First-principles data

Crystal, Space group, Method, Result
BiSc3B4O12, "R32, rhombohedral", r2SCAN meta-GGA, energy above the convex hull 0.0 meV/atom; atomisation energy per atom 6.61 eV/atom; crystal density 4.37 g cm⁻³; energy of formation including the spin-orbit interaction -2.924 eV/atom
CuRa2O2Cl, "R-3m, rhombohedral", r2SCAN+rVV10, energy above the convex hull 0.0 meV/atom; atomisation energy per atom 4.68 eV/atom; crystal density 6.05 g cm⁻³; energy of formation including the spin-orbit interaction -2.262 eV/atom
AlAgP2S6, "Fdd2, orthorhombic", r2SCAN meta-GGA, energy above the convex hull 0.0 meV/atom; atomisation energy per atom 3.63 eV/atom; crystal density 2.89 g cm⁻³
Ba4PdP2, I-42d, r2SCAN+rVV10, energy above the convex hull 0.0 meV/atom; atomisation energy per atom 3.98 eV/atom; crystal density 5.21 g cm⁻³
BaPbSn2Cl8, P-1, r2SCAN+rVV10, energy above the convex hull 77 meV/atom; atomisation energy per atom 3.55 eV/atom; crystal density 3.78 g cm⁻³; energy of formation including the spin-orbit interaction -1.624 eV/atom
KSr2YBr8, P2/m, r2SCAN+rVV10, energy above the convex hull 61 meV/atom; atomisation energy per atom 3.96 eV/atom; crystal density 3.59 g cm⁻³
OsCa2H6, "Fm-3m, cubic", r2SCAN meta-GGA, energy above the convex hull 0.0 meV/atom; atomisation energy per atom 3.63 eV/atom; crystal density 4.89 g cm⁻³; energy of formation including the spin-orbit interaction -0.701 eV/atom
CsAgZrS3, P21/m, r2SCAN+rVV10, energy above the convex hull 0.0 meV/atom; atomisation energy per atom 4.61 eV/atom; crystal density 4.62 g cm⁻³
HgNaBF4, "C2/m, monoclinic", r2SCAN meta-GGA, energy above the convex hull 76 meV/atom; atomisation energy per atom 4.25 eV/atom; crystal density 4.71 g cm⁻³; energy of formation including the spin-orbit interaction -2.638 eV/atom
NaAlNpO5, C2/c, r2SCAN+U, energy above the convex hull 82 meV/atom; crystal density 5.48 g cm⁻³
PaRb3Te4, "Cmmm, orthorhombic", r2SCAN+rVV10, energy above the convex hull 15 meV/atom; atomisation energy per atom 3.61 eV/atom; crystal density 4.94 g cm⁻³; energy of formation including the spin-orbit interaction -1.199 eV/atom
YbTl2LiCl6, "P2_1/c, monoclinic", r2SCAN+rVV10, energy above the convex hull 0.0 meV/atom; atomisation energy per atom 3.55 eV/atom; crystal density 5.19 g cm⁻³; energy of formation including the spin-orbit interaction -1.882 eV/atom
NpGaBr4, "Imma, orthorhombic", r2SCAN+rVV10, energy above the convex hull 147 meV/atom; atomisation energy per atom 3.68 eV/atom; crystal density 4.71 g cm⁻³; energy of formation including the spin-orbit interaction -1.321 eV/atom
CaFe2F10, Pc, r2SCAN+U, energy above the convex hull 8 meV/atom; crystal density 3.03 g cm⁻³
VTa2S6, "Cm, monoclinic", r2SCAN+rVV10, energy above the convex hull 17 meV/atom; atomisation energy per atom 5.62 eV/atom; crystal density 5.82 g cm⁻³; energy of formation including the spin-orbit interaction -1.169 eV/atom
C15H12BrN3O, "P2_1, monoclinic", r2SCAN+rVV10, energy above the convex hull 327 meV/atom; atomisation energy per atom 5.05 eV/atom; crystal density 1.69 g cm⁻³
TiMgCsI6, "C2, monoclinic", r2SCAN+U+rVV10, energy above the convex hull 61 meV/atom; crystal density 3.96 g cm⁻³; energy of formation including the spin-orbit interaction -1.166 eV/atom
UNa2TeO7, "Ama2, orthorhombic", r2SCAN meta-GGA, energy above the convex hull 0.0 meV/atom; atomisation energy per atom 4.96 eV/atom; crystal density 5.89 g cm⁻³; energy of formation including the spin-orbit interaction -2.258 eV/atom
Gd4CaON4, "I4/m, tetragonal", r2SCAN meta-GGA, energy above the convex hull 36 meV/atom; atomisation energy per atom 6.05 eV/atom; crystal density 8.10 g cm⁻³
Tutton salt K2Ni(SeO4)2·6H2O, -, r2SCAN+U, energy above the convex hull 0.0 meV/atom; crystal density 2.60 g cm⁻³
CeCsGeTe3, "Cmcm, orthorhombic", r2SCAN+rVV10, energy above the convex hull 111 meV/atom; atomisation energy per atom 3.82 eV/atom; crystal density 5.09 g cm⁻³; energy of formation including the spin-orbit interaction -1.034 eV/atom
PdS2O7, P21/c, r2SCAN meta-GGA, energy above the convex hull 0.0 meV/atom; atomisation energy per atom 4.09 eV/atom; crystal density 3.55 g cm⁻³
MoSbOF9, P21/c, r2SCAN+rVV10, energy above the convex hull 0.0 meV/atom; atomisation energy per atom 4.18 eV/atom; crystal density 3.96 g cm⁻³; energy of formation including the spin-orbit interaction -2.540 eV/atom
IrK2Cs2O6, "C2/m, monoclinic", r2SCAN meta-GGA, energy above the convex hull 82 meV/atom; atomisation energy per atom 3.69 eV/atom; crystal density 4.67 g cm⁻³; energy of formation including the spin-orbit interaction -1.226 eV/atom
C2H8Cl6CuNZr, "P2_1/c, monoclinic", r2SCAN+rVV10, energy above the convex hull 39 meV/atom; atomisation energy per atom 3.90 eV/atom; crystal density 2.46 g cm⁻³
InCdTlBr4, "P2_1/m, monoclinic", r2SCAN+rVV10, energy above the convex hull 70 meV/atom; atomisation energy per atom 2.63 eV/atom; crystal density 5.33 g cm⁻³; energy of formation including the spin-orbit interaction -0.850 eV/atom
ordered ZrBr1.5Cl1.5, "Pm, monoclinic", r2SCAN+rVV10, energy above the convex hull 9 meV/atom; atomisation energy per atom 4.39 eV/atom; crystal density 3.82 g cm⁻³
V4ZnCu3O14, "P1, triclinic", r2SCAN meta-GGA, energy above the convex hull 2 meV/atom; atomisation energy per atom 5.23 eV/atom; crystal density 3.89 g cm⁻³
SnInCsBr4, "I4mm, tetragonal", r2SCAN+rVV10, energy above the convex hull 113 meV/atom; atomisation energy per atom 2.93 eV/atom; crystal density 4.05 g cm⁻³; energy of formation including the spin-orbit interaction -1.095 eV/atom
Hf(SO4)2·4H2O, "Fddd, orthorhombic", r2SCAN+rVV10, energy above the convex hull 0.0 meV/atom; atomisation energy per atom 4.46 eV/atom; crystal density 3.63 g cm⁻³; energy of formation including the spin-orbit interaction -1.599 eV/atom
AgBiIn4S8, R3m, r2SCAN meta-GGA, energy above the convex hull 22 meV/atom; atomisation energy per atom 3.38 eV/atom; crystal density 5.11 g cm⁻³; energy of formation including the spin-orbit interaction -0.613 eV/atom
C18H16N2O2S2, "P-1, triclinic", r2SCAN+rVV10, energy above the convex hull 226 meV/atom; atomisation energy per atom 5.01 eV/atom; crystal density 1.53 g cm⁻³